Simulation summary

Cs2AgAsCl6 [P4/mmm]; GGA-PBEsol; cell volume: 274.9 Å³; number of formula units Z: 1
rhombohedral copper nickel oxide (Cu2Ni3O5) [R-3m]; r2SCAN meta-GGA; cell volume (hexagonal axes): 273.3 Å³; number of atoms in the cell: 30
rhombohedral YCr3(BO3)3 [R32]; GGA-PBE; cell volume (hexagonal axes): 589.0 Å³; number of atoms in the cell: 48; volume per atom: 12.27 Å³
hexagonal HgGe6Si12N24 [P-6]; r2SCAN meta-GGA; unit cell volume: 468.3 Å³; number of atoms in the cell: 43
rock-salt europium(II) oxide; revPBE; unit cell volume: 133.8 Å³; number of atoms in the cell: 8; volume per atom: 16.72 Å³
tetragonal In5N4Sb [I-4]; PBEsol+D3(BJ); unit cell volume: 362.7 Å³; number of atoms in the cell: 20
tetragonal Ga2Te3 (digallium tritelluride) [P42/mnm]; r²SCAN+rVV10; unit cell volume: 637.4 Å³; number of formula units Z: 4; volume per atom: 31.87 Å³
cubic BaZrO3 [Pm-3m]; r2SCAN meta-GGA; unit cell volume (Z = 1): 74.35 Å³
cubic tin titanium bromide (SnTiBr6) [Fm-3m]; optB86b-vdW; volume of the conventional unit cell: 1270 Å³; number of formula units Z: 4
tetragonal molybdenum chromium palladium nitride (Mo2CrPdN) [P4/mmm]; MACE-MPA-0 (machine-learned potential); unit cell volume: 66.09 Å³; number of atoms in the cell: 5
orthorhombic barium palladium selenide (BaPdSe2) [Cmcm]; r2SCAN meta-GGA; unit cell volume: 460.3 Å³; number of formula units Z: 4
rhombohedral ScGeSe3 [R-3]; r²SCAN+rVV10; cell volume V (hexagonal axes, 30 atoms): 745.2 Å³; volume per atom: 24.84 Å³
tetragonal Ag5SbO4Se [P4/nmm]; mBEEF; cell volume (22 atoms): 401.3 Å³
CuPt-ordered In2PAs; GGA-PBEsol; volume of the unit cell (hexagonal axes): 321.5 Å³; number of formula units Z: 3
orthorhombic La-Co-Au compound La6Co2Au [Immm]; r2SCAN meta-GGA; unit cell volume: 1008 Å³; number of atoms in the cell: 36
triclinic silver bismuth rhenium oxide (AgBi4ReO10) [P-1]; HSE06 hybrid DFT; unit cell volume (Z = 1): 234.4 Å³; volume per atom: 14.65 Å³
monoclinic manganese palladium cadmium antimonide (Mn2PdCdSb2) [Pm]; GGA-PBE (remark: doubtful: the cells may differ in a second way, such as a distortion that only some of them made, so their differences needn't come from the stated change); unit cell volume: 257.6 Å³; number of formula units Z: 2
tetragonal cerium copper silicide (CeCu2Si2) [I4/mmm]; GGA-PBEsol; conventional cell volume: 157.7 Å³; number of formula units Z: 2; volume per atom: 15.77 Å³
rhombohedral HgCdSTe [R3m]; SG4; cell volume V (hexagonal axes): 355.6 Å³; number of formula units Z: 3
monoclinic Li4Sr3Ge2N6 [C2/m]; r2SCAN meta-GGA; cell volume V (30 atoms): 387.0 Å³; volume per atom: 12.90 Å³
hexagonal tantalum aluminum carbide (TaAl2C2) [P63/mmc]; PET-OMat-S (machine-learned potential); cell volume V: 125.2 Å³; number of atoms in the cell: 10; volume per atom: 12.52 Å³
tetragonal barium phosphide (Ba11P10) [I4/mmm]; r²SCAN+rVV10; conventional cell volume: 2587 Å³; number of formula units Z: 4
cubic V-Ir compound VIr [Pm-3m]; PET-OMat-S (machine-learned potential); volume of the unit cell: 28.39 Å³; number of atoms in the cell: 2
hexagonal iron boride (Fe7B3) [P63mc]; r2SCAN meta-GGA; cell volume V (Z = 2): 191.4 Å³